Simulation summary

Fe5Ta3O15 (space group C2/c), (111) surface by DFT-r2SCAN → surface ionization energy 6.5 eV
Sn$_2$HgMgAs$_4$ (space group I$\bar{4}$, #82), (110) face, HgSnAs$_2$-terminated, with MgSnAs$_2$ beneath, from the bulk band edges by r2SCAN+rVV10 → surface ionization energy 5.2 eV
Sc$_2$CF$_2$ (space group P$\bar{3}$m1, #164), 2D form, 2 layers by rVV10 → surface ionization energy 5.1 eV
SnPb$_5$S$_6$ (space group P2/m, #10), (110) face, 3.6 Å film by DFT-PBEsol → surface ionization energy 4.0 eV
Mn$_3$NiCu$_2$O$_8$ (space group R$\bar{3}$m, #166), (0001) face, terminated by half a plane of Ni, with Cu beneath, from the bulk band edges by DFT-r2SCAN → surface ionization energy 4.0 eV
Cu2MgSiSe4 (space group Pmn21), (010) surface, ending in 2 Se over 2 Cu, from the bulk band edges by DFT-HSE06 → surface ionization energy 5.7 eV
AuCsTe, (001) thin film, about 14 Å thick, with K for the outermost Cs by DFT-PBEsol → ionization energy 4.0 eV
TiScSbO$_6$ (space group P$\bar{3}$1c, #163), (11$\bar{2}$0) face, terminated by 2 O, with O beneath, from the bulk band edges by DFT-HSE06 → surface ionization energy 8.5 eV
AuAlS2 (space group P2/c), (110) surface, 6.3 Å film by DFT (LDA) → surface ionization energy 6.6 eV
Ca2AlSbO6 (space group P21/c), (001) surface, ending in Ca2O2 over 2 O, from the bulk band edges by DFT-r2SCAN → surface ionization energy 4.8 eV
InBiSr$_2$Se$_5$ (space group Cmc2$_1$, #36), (100) face, InBiSr2Se5-terminated, with InBiSr2Se5 beneath, from the bulk band edges by DFT-HSE06 → surface ionization energy 5.2 eV
TiSi$_2$O$_6$ (space group C2/c, #15), (110) face, O-terminated, with TiO beneath, from the bulk band edges by DFT-HSE06 → surface ionization energy 8.7 eV
Mg$_3$Se$_2$S (space group Cc, #9), (010) face, Mg$_2$SeS-terminated, with Mg$_2$Se$_2$ beneath, from the bulk band edges by DFT-HSE06 → surface ionization energy 6.8 eV
TiHf$_2$O$_6$ (space group P4$_2$/mnm, #136), (001) face, 4.7 Å film by DFT-HSE06 → surface ionization energy 5.0 eV
Pb2CdTeO6 (space group C2/c), (100) surface by DFT-r2SCAN → surface ionization energy 5.5 eV
SrSnP$_2$O$_8$ (space group C2/m, #12), (001) face by r2SCAN+rVV10 → surface ionization energy 4.9 eV
Y2AgAuS4 (space group P-6m2), (11-20) surface, ending in Y2AgAuS4 over Y2AgAuS4, from the bulk band edges by r2SCAN+rVV10 → surface ionization energy 5.5 eV
RbSb (space group P2$_1$2$_1$2$_1$, #19), (001) face, 6.4 Å film by TM → surface ionization energy 2.3 eV
Bi$_4$Sb$_2$S$_9$ (space group C2/c, #15), (11$\bar{2}$) face, terminated by 3 S, with 3 S and Bi$_4$Sb$_2$ beneath, from the bulk band edges by r2SCAN+rVV10 → surface ionization energy 5.3 eV
ZnBa$_2$AsN (space group P2$_1$/m, #11), (100) face, BaN-terminated, with Ba beneath, from the bulk band edges by DFT-HSE06 → surface ionization energy 2.2 eV
beta-tin tetraborate, (100) face, SnO-terminated, with B beneath, from the bulk band edges by DFT-r2SCAN → surface ionization energy 5.2 eV
Ag$_2$VO$_8$P$_2$ (space group P2$_1$/c, #14), (010) face, O-terminated, with Ag beneath, from the bulk band edges by r2SCAN+U → surface ionization energy 6.2 eV
MoY$_2$O$_6$ (space group C2/c, #15), (110) face, terminated by half a plane of O, with O, O, Mo, 2 O, Y, half a plane of O and Y beneath, from the bulk band edges by DFT-HSE06 → surface ionization energy 8.8 eV
K2ZnSiTe4 (space group I-42m), (110) surface by DFT-r2SCAN → surface ionization energy 3.3 eV
GaCuTeS (space group I2$_1$2$_1$2$_1$, #24), (101) face, Cu-terminated, with S beneath, from the bulk band edges by DFT-HSE06 → surface ionization energy 5.4 eV
Zn$_2$MgS$_3$ (space group Cmc2$_1$, #36), (110) face, MgZnS$_2$-terminated, with Zn$_2$S$_2$ beneath, from the bulk band edges by DFT-r2SCAN → surface ionization energy 6.3 eV
Y$_2$GeO$_5$ (yttrium oxyorthogermanate) (space group C2/c, #15), (20$\bar{1}$) face, O-terminated, with O beneath, from the bulk band edges by DFT-HSE06 → surface ionization energy 7.5 eV
Al2SbAs (space group I-42d), (110) surface, ending in Al over SbAs, from the bulk band edges by DFT-HSE06 → surface ionization energy 5.5 eV
Ta$_2$NdRbO$_7$ (space group P4/mmm, #123), (100) face, Ta$_2$O$_5$-terminated, with RbNdO$_2$ beneath, from the bulk band edges by DFT-r2SCAN (remark: 4f levels left out) → surface ionization energy 6.1 eV
Li$_5$NBr$_2$ (space group Immm, #71), (011) face, LiBr-terminated, with Li beneath, from the bulk band edges by DFT-HSE06 → surface ionization energy 4.6 eV
SrLaO2(O2) (space group Cm), (110) surface, ending in O over O and La, from the bulk band edges by DFT-HSE06 → surface ionization energy 7.3 eV
cesium dysprosium zinc selenide (CsDyZnSe3) (space group Cmcm), (010) facet, Cs-terminated, with 2 Se beneath, from the bulk band edges by DFT-HSE06 (remark: 4f levels left out) → surface ionization energy 3.6 eV